Computed values

crystal & symmetry & theory & result \\
\hline
Sc4Co2RuGa & R-3m & DFT (r2SCAN) & energy above the hull (EAH) 14 meV/atom; cohesive energy (E_coh) 4.82 eV per atom; DOS(EF) 0.36 per eV per atom; bare Sommerfeld coefficient 6.88 mJ/(mol K²); density 5.81 g/cm³ \\
monoclinic SnSbSe3 & P21/m, no. 11 & r2SCAN+rVV10 & energy above the hull (EAH) 45 meV/atom; cohesive energy (E_coh) 3.20 eV per atom; DOS(EF) 0.47 per eV per atom; bare Sommerfeld coefficient 5.55 mJ/(mol K²); density 5.93 g/cm³; formation enthalpy with spin-orbit coupling -0.320 eV per atom \\